With DFT-r2SCAN, we obtain for BaCu2F6 [P21/m] a K/μ of 2.41, a longitudinal sound velocity v_L of 4.03 km s⁻¹, a sound velocity v_T (shear mode) of 2.08 km s⁻¹, a mean sound speed of 2.33 km s⁻¹, a T_Debye of 284 K and a minimum lattice thermal conductivity of 0.76 W/m-K.